{"formula": "BaSrAgBi intermetallic", "sg": "F-43m", "xc": "r²SCAN+rVV10", "calculated least direct gap with spin-orbit coupling [eV]": 0.62}
{"formula": "thallium tungsten oxide (Tl2W2O7)", "sg": "P21/c", "xc": "r2SCAN", "calculated least direct gap with spin-orbit coupling [eV]": 2.50}
{"formula": "potassium actinium platinum oxide (KAcPtO3)", "sg": "C2/m", "xc": "r2SCAN", "calculated least direct gap with spin-orbit coupling [eV]": 1.47}
{"formula": "thallium strontium indium chloride (TlSrInCl6)", "sg": "P-31c", "xc": "r²SCAN+rVV10", "calculated least direct gap with spin-orbit coupling [eV]": 3.61}
{"formula": "potassium thallium aluminum bromide (KTlAl2Br8)", "sg": "R-3", "xc": "r²SCAN+rVV10", "calculated least direct gap with spin-orbit coupling [eV]": 4.26}
{"formula": "rubidium platinum hydride (Rb2PtH2)", "sg": "I4/mmm", "xc": "r²SCAN+rVV10", "calculated least direct gap with spin-orbit coupling [eV]": 1.81}